- orthorhombic ZnGeN2, temperature: 300: Boltzmann equation in r2SCAN average lattice thermal conductivity at room temperature (r2SCAN) 63.0 W m⁻¹ K⁻¹, lattice thermal conductivity along the least conductive direction at room temperature (BTE, r2SCAN) 60.92 W m⁻¹ K⁻¹, lattice thermal conductivity anisotropy ratio κ_max/κ_min at room temperature (BTE, r2SCAN) 1.07, mean phonon Γ/ω at room temperature (r2SCAN BTE) 0.72 %, Wigner coherence term as a fraction of the total lattice thermal conductivity at room temperature (r2SCAN, Boltzmann transport) 0.33 %